Computed values

- CaFe2(PO4)2 (space group C2/c): r2SCAN+U electron DOS effective mass 3.2 m0, effective density of states in the conduction band at 300 K 1.4e+20 cm⁻³, E(next same-spin CB) − E(lowest CB) 0.00 eV, energy separation to the opposite-spin conduction band minimum 0.12 eV, hole DOS effective mass 19 m0, effective density of states in the valence band at 300 K 2e+21 cm⁻³
- MnInSn2S5 (space group P21): r2SCAN+rVV10 electron DOS effective mass 3.2 m0, effective density of states in the conduction band at 300 K 1.4e+20 cm⁻³, E(next same-spin CB) − E(lowest CB) 0.00 eV, mh 0.71 m0, hole DOS effective mass 1.3 m0, effective density of states in the valence band at 300 K 3.6e+19 cm⁻³
- K2MgMnF6 (space group P4/mmm): r2SCAN+U electron DOS effective mass 0.53 m0, effective density of states in the conduction band at 300 K 9.8e+18 cm⁻³, E(next same-spin CB) − E(lowest CB) 0.95 eV, mh 7.0 m0, hole DOS effective mass 15 m0, effective density of states in the valence band at 300 K 1.4e+21 cm⁻³
- SrAl2As2O7 (space group R32): r2SCAN meta-GGA electron DOS effective mass 4.6 m0, effective density of states in the conduction band at 300 K 2.5e+20 cm⁻³, energy separation to the next conduction band 0.80 eV, mh 8.6 m0, hole DOS effective mass 19 m0, effective density of states in the valence band at 300 K 2e+21 cm⁻³
- TaV2O6 (space group Amm2): r2SCAN+U electron DOS effective mass 4.6 m0, effective density of states in the conduction band at 300 K 2.5e+20 cm⁻³, E(next same-spin CB) − E(lowest CB) 0.00 eV, energy separation to the opposite-spin conduction band minimum 0.96 eV, mh 2.2 m0, hole DOS effective mass 2.2 m0
- Na2Al2O(BO3)2 (space group Cc): r2SCAN meta-GGA electron DOS effective mass 0.52 m0, effective density of states in the conduction band at 300 K 9.5e+18 cm⁻³, energy separation to the next conduction band 0.59 eV, mh 11 m0, hole DOS effective mass 13 m0, effective density of states in the valence band at 300 K 1.1e+21 cm⁻³
- Sr2AlO3Cl (space group P4/nmm): r2SCAN meta-GGA electron DOS effective mass 0.65 m0, effective density of states in the conduction band at 300 K 1.3e+19 cm⁻³, energy separation to the next conduction band 0.18 eV, mh 1.4 m0, hole DOS effective mass 3.0 m0, effective density of states in the valence band at 300 K 1.3e+20 cm⁻³
- C7H9ClO3 (space group P21): r2SCAN+rVV10 electron DOS effective mass 13 m0, effective density of states in the conduction band at 300 K 1.2e+21 cm⁻³, energy separation to the next conduction band 0.00 eV, mh 36 m0, hole DOS effective mass 14 m0, effective density of states in the valence band at 300 K 1.3e+21 cm⁻³
- Zr2CoIrBi2 (space group Pm): r2SCAN meta-GGA electron DOS effective mass 2.5 m0, effective density of states in the conduction band at 300 K 1e+20 cm⁻³, energy separation to the next conduction band 0.22 eV, mh 0.82 m0, hole DOS effective mass 1.3 m0, effective density of states in the valence band at 300 K 3.8e+19 cm⁻³
- tetragonal AgGaS2: r2SCAN meta-GGA electron DOS effective mass 0.18 m0, effective density of states in the conduction band at 300 K 2e+18 cm⁻³, energy separation to the next conduction band 1.49 eV, mh 1.0 m0, hole DOS effective mass 1.2 m0, effective density of states in the valence band at 300 K 3.3e+19 cm⁻³
- Pb3As2Te2S4 (space group R-3m): r2SCAN+rVV10 electron DOS effective mass 0.19 m0, effective density of states in the conduction band at 300 K 2e+18 cm⁻³, energy separation to the next conduction band 0.43 eV, mh 0.35 m0, hole DOS effective mass 0.38 m0, effective density of states in the valence band at 300 K 5.9e+18 cm⁻³
- C10H11ClO4S (space group P21): r2SCAN+rVV10 electron DOS effective mass 6.9 m0, effective density of states in the conduction band at 300 K 4.5e+20 cm⁻³, energy separation to the next conduction band 0.00 eV, mh 5.2 m0, hole DOS effective mass 8.6 m0, effective density of states in the valence band at 300 K 6.3e+20 cm⁻³
- In10SnS14 (space group Pm): r2SCAN meta-GGA electron DOS effective mass 0.71 m0, effective density of states in the conduction band at 300 K 1.5e+19 cm⁻³, energy separation to the next conduction band 0.04 eV, mh 2.3 m0, hole DOS effective mass 2.6 m0, effective density of states in the valence band at 300 K 1e+20 cm⁻³
- C4H6O2S2 (space group P-1): r2SCAN+rVV10 electron DOS effective mass 10 m0, effective density of states in the conduction band at 300 K 8.3e+20 cm⁻³, energy separation to the next conduction band 0.49 eV, mh 8.1 m0, hole DOS effective mass 7.8 m0, effective density of states in the valence band at 300 K 5.4e+20 cm⁻³
- CsNdP4O12 (space group P21/c): r2SCAN meta-GGA electron DOS effective mass 0.62 m0, effective density of states in the conduction band at 300 K 1.2e+19 cm⁻³, energy separation to the next conduction band 0.26 eV, mh 31 m0, hole DOS effective mass 18 m0, effective density of states in the valence band at 300 K 1.9e+21 cm⁻³
- Tl2TcBr5Cl (space group I4mm): r2SCAN+rVV10 electron DOS effective mass 1.5 m0, effective density of states in the conduction band at 300 K 4.5e+19 cm⁻³, E(next same-spin CB) − E(lowest CB) 0.19 eV, mh 2.3 m0, hole DOS effective mass 3.5 m0, effective density of states in the valence band at 300 K 1.6e+20 cm⁻³
- Ca3Er2UN6 (space group C2/m): r2SCAN meta-GGA electron DOS effective mass 6.3 m0, effective density of states in the conduction band at 300 K 4e+20 cm⁻³, energy separation to the next conduction band 0.33 eV
- Ba2(BO3)I (space group P-3m1): r2SCAN meta-GGA electron DOS effective mass 0.47 m0, effective density of states in the conduction band at 300 K 8.2e+18 cm⁻³, energy separation to the next conduction band 0.34 eV, mh 2.0 m0, hole DOS effective mass 2.7 m0, effective density of states in the valence band at 300 K 1.1e+20 cm⁻³
- orthorhombic-I ZrO2: r2SCAN meta-GGA electron DOS effective mass 4.3 m0, effective density of states in the conduction band at 300 K 2.2e+20 cm⁻³, energy separation to the next conduction band 0.00 eV, mh 2.9 m0, hole DOS effective mass 5.3 m0, effective density of states in the valence band at 300 K 3.1e+20 cm⁻³
- MgNiAl4O8 (space group R3m): r2SCAN+U electron DOS effective mass 0.40 m0, effective density of states in the conduction band at 300 K 6.3e+18 cm⁻³, E(next same-spin CB) − E(lowest CB) 0.37 eV, mh 9.8 m0, hole DOS effective mass 22 m0, effective density of states in the valence band at 300 K 2.6e+21 cm⁻³
- Ba2AlAmO5 (space group P21): r2SCAN meta-GGA electron DOS effective mass 11 m0, effective density of states in the conduction band at 300 K 9.7e+20 cm⁻³, E(next same-spin CB) − E(lowest CB) 0.00 eV, energy separation to the opposite-spin conduction band minimum 1.32 eV, mh 48 m0, hole DOS effective mass 17 m0
- CsRbKSb (space group P-3m1): r2SCAN+rVV10 electron DOS effective mass 0.19 m0, effective density of states in the conduction band at 300 K 2.2e+18 cm⁻³, energy separation to the next conduction band 1.71 eV, mh 2.6 m0, hole DOS effective mass 5.8 m0, effective density of states in the valence band at 300 K 3.5e+20 cm⁻³
- Rb3AuHCl (space group P21/m): r2SCAN+rVV10 electron DOS effective mass 0.71 m0, effective density of states in the conduction band at 300 K 1.5e+19 cm⁻³, energy separation to the next conduction band 0.30 eV, mh 6.6 m0, hole DOS effective mass 13 m0, effective density of states in the valence band at 300 K 1.2e+21 cm⁻³
- BaZnP14 (space group Pnma): r2SCAN meta-GGA electron DOS effective mass 3.7 m0, effective density of states in the conduction band at 300 K 1.8e+20 cm⁻³, energy separation to the next conduction band 0.00 eV, mh 2.6 m0, hole DOS effective mass 2.3 m0, effective density of states in the valence band at 300 K 9e+19 cm⁻³